DFT results

Calculations on MgZn$_{2}$Se$_{2}$Te [P3m1, no. 156] with rMS-RPBEl yield a volume of the unit cell (6 atoms) of 160.3 Å³. With r2SCAN+rVV10, we obtain for Bi$_{23}$MoSbAs$_{7}$Te$_{24}$ [Cm, no. 8] a volume of the unit cell of 3770 Å³ and a number of formula units Z of 2. Calculations on Cd$_{2}$SnGeP$_{4}$ [I-4, no. 82] with r²SCAN yield a volume of the unit cell of 383.0 Å³ and a number of formula units Z of 2. Calculations on Ta$_{20}$Si$_{13}$ [C2/c, no. 15] with GGA-PBEsol yield a volume of the unit cell of 2053 Å³ and a number of formula units Z of 4. With SG4, we obtain for CdPbAsSb [Cc] a volume of the unit cell of 518.4 Å³ and a number of formula units Z of 4. With EAM (force field), we obtain for Ti$_{4}$CuAgAl$_{6}$ [C2/m, no. 12] (remark: doubtful: it relaxed to a cell whose proportions differ from the given one's by over 8%) a volume of the unit cell (24 atoms) of 405.6 Å³. With GGA-PBEsol, we obtain for IrAu$_{3}$N [Pm-3m, no. 221] a volume of the unit cell of 74.37 Å³ and a number of atoms in the cell of 5. With optB88-vdW, we obtain for PbCdF$_{4}$ [P4/mmm, no. 123] a volume of the unit cell (6 atoms) of 91.10 Å³.